Calculated properties

ReCs2FBr5 (space group #107) | r²SCAN (remark: not the ground state) | cell volume: 620.5 Å³ | number of formula units Z: 2
CoMnSi (space group #62) | MACE-MPA-0 (machine-learned potential) | conventional cell volume: 143.5 Å³ | number of atoms in the cell: 12
CuMg2 (space group #70) | PBEsol | unit cell volume (48 atoms): 845.7 Å³
BaC2 (space group #15) | PET-OMat-S (machine-learned potential) | conventional cell volume: 286.3 Å³ | number of atoms in the cell: 12
GaFeGd3S7 (space group #173) | PBE+U | cell volume V: 496.8 Å³ | number of atoms in the cell: 24
Li4NF (space group #125) | HSE06 | cell volume V: 112.2 Å³ | number of formula units Z: 2
NiTi austenite | optB88-vdW | volume of the conventional unit cell: 27.00 Å³ | number of formula units Z: 1
C3H12GaN (space group #160) | rVV10 (remark: doubtful) | volume of the conventional unit cell (hexagonal axes): 467.9 Å³ | number of atoms in the cell: 51 | volume per atom: 9.174 Å³
IrHfSe4 (space group #10) | r²SCAN | unit-cell volume (Z = 1): 141.4 Å³
K4SSe (space group #12) | LDA | volume of the conventional unit cell: 328.4 Å³ | number of formula units Z: 2
Au3PS4 (space group I-42m) | r²SCAN | unit cell volume: 335.4 Å³ | number of atoms in the cell: 16 | volume per atom: 20.97 Å³
Al3P2Sb (space group #156) | PBE | cell volume: 143.6 Å³ | number of formula units Z: 1 | volume per atom: 23.93 Å³
Bi2ZnMgBa (space group #156) | r²SCAN+rVV10 | unit cell volume (5 atoms): 160.3 Å³
Y2Fe17C3 (space group R-3m) | r²SCAN | unit-cell volume (hexagonal axes, 66 atoms): 823.7 Å³ | volume per atom: 12.48 Å³
HgGa2Se2 (space group R-3m) | mBEEF | volume of the unit cell (hexagonal axes): 452.4 Å³ | number of formula units Z: 3
Be5Cu (space group F-43m) | OFR2 | conventional cell volume: 203.8 Å³ | number of atoms in the cell: 24 | volume per atom: 8.493 Å³